DFT results

HSE06 with spin–orbit coupling run on Ba₃CaSn₂O₆ [P3̄m1], electron transport finished: Seebeck coefficient at 300 K and a carrier concentration of 1e+18 cm⁻³ = -497 μV K⁻¹, Seebeck coefficient at 300 K and a carrier concentration of 1e+19 cm⁻³ = -302 μV K⁻¹, Seebeck coefficient at 300 K and a carrier concentration of 1e+20 cm⁻³ = -135 μV K⁻¹, Seebeck coefficient at 300 K and a carrier concentration of 1e+21 cm⁻³ = -64 μV K⁻¹
r²SCAN run on Sc2Ru4Al3 [P-3m1] finished: L* value = 76, a* = 4, yellowness (b*) = 4, colour coordinate C* (CIELAB) = 6
r²SCAN run on Y₂AlSi₂ [Immm] finished: L* value = 76, a* = -1, yellowness (b*) = 2, colour coordinate C* (CIELAB) = 2
r2SCAN+rVV10 run on amorphous Hf50Sc50 oxide (remark: a learned potential made the glass) finished: harmonic heat capacity at 100 K = 0.144 J g⁻¹ K⁻¹, harmonic heat capacity at 150 K = 0.225 J g⁻¹ K⁻¹, harmonic heat capacity at 200 K = 0.290 J g⁻¹ K⁻¹, harmonic heat capacity at 250 K = 0.338 J g⁻¹ K⁻¹, harmonic heat capacity at 300 K = 0.372 J g⁻¹ K⁻¹, harmonic heat capacity at 400 K = 0.415 J g⁻¹ K⁻¹
r²SCAN run on Zr3RhAl3 [Cmcm] finished: L* value = 76, a* = -1, yellowness (b*) = 6, colour coordinate C* (CIELAB) = 6
r²SCAN run on NbPd₄Pt₄ [I4/mmm] finished: formation energy = -0.38 eV per atom
PET-OMat-S (machine-learned potential) run on MgYAg₂Si₂ [P3̄m1] finished: c44 = 26.30 GPa, Poisson's ratio from the Hill-averaged bulk and shear moduli = 0.327, polycrystalline P-wave velocity = 4.630 km/s, aggregate shear-wave velocity V_S = 2.347 km/s, elastic Debye temperature θ_D = 293.6 K
r²SCAN run on Mn₃Pd₇ [C2/m] finished: slope of ln(magnetic moment) vs. ln(volume) = 0.26, bulk modulus under hydrostatic loading = 156 GPa
r2SCAN+rVV10 run on C₁₃H₁₁CuN₃O₅S [P1] finished: splitting between the top valence band and the next same-spin band = 0.09 eV, ΔE to VB top of opposite spin = 0.02 eV
r²SCAN run on AuZn₂ [I4/mmm] finished: zinc electric field gradient (V_zz) = -2.98 ×10²¹ V/m², asymmetry parameter of the electric field gradient at Zn = 0.00, unsigned quadrupole coupling constant (QCC) of Zn = 8.79 MHz, highest-frequency Zn NQR line = 2.64 MHz
r²SCAN run on CrRu₃Si₂ [P3̄m1] finished: net magnetic moment μ = 0.00 μB/atom
LDA run on Zn3Ga2Se6 [R3], neutral Ga vacancy (site 2 of 2), 44-atom cell (remark: doubtful: the moment doesn't fit the electron count, so bands are partly filled on this k-mesh) finished: total spin magnetic moment of the cell = 1.304 μ_B, maximum atom-resolved spin moment = 0.144 μ_B
an independent-particle absorption spectrum (r2SCAN+U) run on K₂Cu₃Ge₅O₁₄ [P1̄] finished: photovoltaic efficiency limit for an absorber thickness of 100 nm = 5.3 %
r2SCAN+U run on RbMn₃O₆ [C2/m] finished: energy above the hull (EAH) = 0.0 meV atom⁻¹, ρ_calc = 3.86 g cm⁻³
r2SCAN with HSE06 band edges run on cubic AlAs, Mg_Al, growth conditions most conducive to defect formation (remark: further charges may be stable) finished: defect formation energy at the valence band maximum (q = 0) = 1.20 eV, defect formation energy at the valence band maximum (q = -1) = 1.51 eV
r²SCAN run on Ti₂PSe [P6̄m2] finished: site magnetic moment (max.) = 0.48 μ_B, magnetization = 0.22 T, magnitude of the spin polarisation of the Fermi-level density of states = 16 %, energy of the lowest non-ferromagnetic order relative to the ferromagnetic state = 4.4 meV per magnetic atom
HSE06 with spin–orbit coupling run on Sb₃AsS₆ [Pmc2₁] finished: intrinsic Seebeck coefficient along the a axis at 900 K = -577 μV K⁻¹, Seebeck coefficient S_b of the undoped material at 900 K = -172 μV K⁻¹
r2SCAN+rVV10 run on Ag₃IrCl₈ [C222] finished: mean Bader charge on silver atoms = 0.75 e, mean Bader charge on iridium atoms = 1.16 e, mean Bader charge on chlorine atoms = -0.42 e
r²SCAN run on RaBiAtO6 [P312] finished: radium electric field gradient (V_zz) = -12.2 ×10²¹ V/m², asymmetry parameter of the electric field gradient at Ra = 0.00, bismuth electric field gradient (V_zz) = 10.2 ×10²¹ V/m², asymmetry parameter of the electric field gradient at Bi = 0.00, unsigned quadrupole coupling constant (QCC) of Bi = 105 MHz, highest-frequency Bi NQR line = 17.4 MHz
r²SCAN run on Ba2Ag3Al5 [Ibam] finished: formation energy = -0.24 eV per atom
r2SCAN+U shifted to the HSE06 gap run on LiCr(PO₄)F [P1̄] finished: long-wavelength index of refraction = 1.71, electronic dielectric constant = 2.91, refractive index at 589 nm = 1.73, zero-frequency electronic birefringence Δn(0) = 0.078, Δn at 589 nm = 0.086, Abbe value = 45
DD-RSH-CAM run on tetragonal PbTiO3 [P4mm], interstitial Ru (remark: further charges may be stable) finished: ZPL of the conduction-band-to-defect transition (initial charge state +2) = 2.09 eV, Franck–Condon shift for electron capture at charge +2 = 1.13 eV, emission maximum assuming radiative electron capture by a center of charge +2 = 0.96 eV, FWHM at 300 K of the luminescence from electron capture by a centre of charge +2 = 0.61 eV
r²SCAN run on Ti₂RuZn [P4/mmm] finished: asymmetry parameter of the electric field gradient at Zn = 0.00, unsigned quadrupole coupling constant (QCC) of Zn = 0.589 MHz, highest-frequency Zn NQR line = 0.177 MHz
r²SCAN run on Sm₂Mn₂Fe₁₅ [R3̄m] (remark: 4f moments left out) finished: net magnetic moment μ = 2.36 μB/atom